Simulation summary

crystal; symmetry; system; method; remark; result
rhombohedral In7Te10; #155; at T = 600 K; r²SCAN+rVV10; -; "median mean free path (MFP) of heat-conducting phonons 42 nm; v_median of heat-carrying phonons 1.4 km/s; median τph (heat carriers) 23 ps"
W2TiTe6; P-6m2; -; MS1; doubtful: it includes the strain energy of another functional's geometry; formation energy per atom -0.24 eV per atom
hexagonal Sr2NiZn2P3; #194; -; r²SCAN; -; spin polarization P of the electric current -10 %
tetragonal VCr5Si2; #115; -; r²SCAN; -; magnetic moment per atom 0.00 Bohr magnetons per atom
monoclinic KDy2Cl7; #14; -; r²SCAN+rVV10 and r²SCAN; -; "electron Fröhlich parameter αe 6.49; average ħω_LO 23 meV"
monoclinic Mg2Te3O8; #15; -; r²SCAN; -; conduction-band effective mass 2.20 m0
cubic TiCoPtZn; #216; -; r²SCAN; -; "Fermi-level DOS including spin-orbit effects 0.32 per eV per atom; cohesive energy per atom with spin-orbit coupling (SOC) 4.61 eV per atom"
C8H8BrNOTe; C2/c; -; r²SCAN+rVV10; -; "E_hull 320 meV atom⁻¹; cohesive energy of the solid 4.65 eV per atom; volumetric mass density 2.44 g/cm3; SOC-corrected formation energy -0.051 eV per atom"
Na2LiScCl6; R3; -; r²SCAN; -; "E_hull 11 meV atom⁻¹; cohesive energy of the solid 3.78 eV per atom; volumetric mass density 2.24 g/cm3"
CdZn4Se4S; Imm2; F on Se's site, site 4d at 0 0.3 0.27; r²SCAN with HSE06 band edges; -; "charge-state transition level (+/-) referenced to the VBM 2.03 eV; charge-state transition level (+/-) under the CBM 0.27 eV"
monoclinic SrNiReO6; #5; -; r²SCAN+U; -; "electron density-of-states effective mass 3.1 m0; effective DOS Nc (T = 300 K) 1.3e+20 per cm³; energy offset of the next same-spin conduction band 1.03 eV; separation between the spin-up and spin-down conduction band minima 0.79 eV; mh 6.3 m0; hole density-of-states effective mass 6.1 m0"
rhombohedral Cd5Hg2Te7; #160; -; vdW-DF-C09; doubtful: it includes the strain energy of another functional's geometry; formation energy per atom -0.23 eV per atom
orthorhombic Sc2SeS2; #71; vacant S site (Vac_S); HSE06; further charges may be stable; "charge-state transition level (2+/+) referenced to the VBM 1.69 eV; charge-state transition level (2+/+) under the CBM 0.44 eV; charge-state transition level (+/0) referenced to the VBM 2.07 eV; charge-state transition level (+/0) under the CBM 0.06 eV"
cubic LaPd3(110)/TiO2(101) [I41/amd] junction; -; -; r²SCAN+rVV10; this method failed a lab check: work of separation; ideal work of separation (W_sep) 1.43 J m⁻²
orthorhombic Ca3PbSe4; #65; -; r²SCAN+rVV10 shifted to the HSE06 gap; -; "energy at which direct absorption first reaches 1 per micrometre 3.11 eV; computed absorption onset energy minus bandgap 0.17 eV; energy at which direct absorption first reaches 10 per micrometre 3.68 eV; α_direct at λ = 589 nm 0.00 per μm; maximum theoretical PV efficiency for a 0.5-micrometer-thick absorber (direct absorption only) 3.6 %"
Ba2YCu5S6; C2/m; -; r²SCAN; -; "avg. Bader vol. (Ba) 25.4 Å³; avg. Bader vol. (Y) 14.2 Å³; avg. Bader vol. (Cu) 13.2 Å³; avg. Bader vol. (S) 25.2 Å³"
monoclinic Cs2LaPuS4; #10; -; r²SCAN+rVV10; -; "absolute local spin moment on Pu including SOC 4.57 μB; total spin mag. moment incl. SO coupling 4.85 μB per formula unit"
tetragonal Sn2NbPbO6; #99; -; r²SCAN; -; computed bandgap energy 0.00 eV
tetragonal YScMg6; #123; -; Meep, on r²SCAN; -; "contrast for dense lines and spaces on the mask 94.7 %; best focus (BF) difference between two pitches on the photomask 20.4 nm"
monoclinic Li5(O2)6; #10; -; r²SCAN; -; "volumetric mass density 2.21 g/cm3; formation energy with respect to competing phases 78 meV atom⁻¹; cohesive energy of the solid 3.28 eV per atom; density of states at the Fermi level 0.23 per eV per atom"
orthorhombic LiAg3O2; #72; -; r²SCAN; -; average ħω_LO 50 meV
Y2C electride; R-3m; at 300 K; r²SCAN+rVV10; -; "phonon frequency below which 50% of the heat is carried 77 1/cm; phonon frequency below which 90% of the heat is carried 145 1/cm"
chalcopyrite silver thioaluminate; -; -; r²SCAN; -; "single-axis r.m.s. amplitude of vibration of Al at 0 K 5.2 pm; single-axis r.m.s. amplitude of vibration of Al at 300 K 10.0 pm; single-axis r.m.s. amplitude of vibration of S at 0 K 5.3 pm; single-axis r.m.s. amplitude of vibration of S at 300 K 11.0 pm; single-axis r.m.s. amplitude of vibration of Ag at 0 K 5.5 pm; single-axis r.m.s. amplitude of vibration of Ag at 300 K 16.7 pm"
tetragonal Mg2WRh3; #123; -; r²SCAN+D3(BJ); -; density of electronic states g(E) within roughly 0.2 eV on either side of the Fermi level 0.571 states/eV per atom